Formula	Symmetry	Functional	Result
tetragonal SmPS₄	I4₁/acd, no. 142	DFT (r2SCAN)	elastic stiffness C11 63.9 GPa; elastic stiffness C12 28.2 GPa; elastic stiffness C13 27.2 GPa; elastic stiffness C33 93.3 GPa; elastic stiffness C44 24.9 GPa; elastic stiffness C66 21.2 GPa
monoclinic Fe₂Ir	C2/m, no. 12	DFT (r2SCAN)	elastic stiffness C11 313 GPa; elastic stiffness C12 182 GPa; elastic stiffness C13 178 GPa; elastic stiffness C22 311 GPa; elastic stiffness C23 178 GPa; elastic stiffness C33 330 GPa